PET-OMat-S (machine-learned potential) predicts that MgPd2Ga (space group #123) has a minimum optical phonon frequency ω_min at the Γ point (imaginary modes negative) of 105.5 1/cm. r2SCAN meta-GGA gives Cs2PaNp3O12 (space group #2) a convex hull distance ΔE_hull of 1 meV/atom, a cohesive energy Ec of 6.18 eV/atom, a ρ_calc of 6.63 g/cc and a formation energy per atom including spin-orbit coupling of -3.176 eV/atom.